First-principles data

Crystal & Space group & Case & Method & Remark & Result \\
\hline
Ni-Pd compound Ni$_{3}$Pd & Imm2 & - & r²SCAN & doubtful: it includes the strain energy of another functional's geometry & E$_{f}$ 0.09 eV atom⁻¹ \\
Hg$_{2}$CdSe$_{2}$S & Cmc2$_{1}$ & valence-band holes & r2SCAN + SOC & The undoped crystal's own electrons and holes change the coefficient by 10 μV/K or more up to 10¹⁹ per cm³ at 300 K, up to 10¹⁹ at 600 K and up to 10²⁰ at 900 K, and the second set's often at heavier doping and lower temperature too. Those values, of which some even have their sign reversed, hang on the gap, and on giving electrons and holes the same relaxation time. r2SCAN usually makes a gap too narrow. HSE06 gives these bands a gap of 0.54 eV & peak relaxation-time-normalized power factor at room temperature with S at least 100 μV K⁻¹ in absolute value 5.7 ×10¹⁰ W/(m K² s); peak relaxation-time-normalized power factor at 600 K with S at least 100 μV K⁻¹ in absolute value 23 ×10¹⁰ W/(m K² s) \\
Ni$_{2}$Si on Si(100), with interfacial As & - & - & r2SCAN with HSE06 band edges & this method failed its lab check & n-type Schottky barrier 0.52 eV; p-type Schottky barrier 0.60 eV \\
Zr-Rh-Zn compound Zr$_{5}$Rh$_{6}$Zn & Immm & - & r²SCAN & - & unscreened plasma energy of the conduction electrons 3.78 eV; lowest of the three principal unscreened plasma energies 2.94 eV; position of the lowest plasmon resonance 12.79 eV; solar absorptance α$_{s}$ (opaque) 44 %; fraction of daylight transmitted by a 10-nm-thick film 34 %; hyperbolic spectral bandwidth Δ(ħω) 0.00 eV \\
film of MoSi2-type TaNi$_{2}$(001) on sulvanite-type Cu$_{3}$VSe$_{4}$(110) & - & - & r2SCAN+rVV10 with HSE06 band edges & this method failed a lab check: a barrier's change between two metals on one substrate & n-type Schottky barrier 0.651 eV; p-type Schottky barrier 1.05 eV \\
KHf$_{2}$Te$_{4}$ (potassium hafnium telluride) & C2/m & - & r2SCAN+rVV10 & - & volume-normalised absorption cross-section of a small spherical particle in water over 400–700 nm 15 μm²/μm³; volume-normalised absorption cross-section of a small spherical particle in water over 700–1350 nm 5.4 μm²/μm³ \\
Sr$_{3}$WN$_{4}$ (strontium tungsten nitride) & Pmn2$_{1}$ & - & r²SCAN & - & hole effective mass along b 1.6 m0; hole effective mass along the a axis 3.1 m0; hole effective mass along c 4.1 m0 \\
Mo-Mn compound MoMn$_{2}$ & Fd$\bar{3}$m & - & r²SCAN & - & magnetic moment 0.00 μB per atom \\